DFT results

LDA gives PdWP2 (space group P63/mmc) a formation energy per atom of -0.5 eV/atom.